First-principles data

At the r2SCAN level, C6Ta5Zr (P-3m1, trigonal) shows a volume of the unit cell (Z = 1) of 137.1 Å³.
According to PET-MAD-S 1.6 (machine-learned potential), Hf2CN (P4/mmm) has a volume of the unit cell (Z = 1) of 48.21 Å³.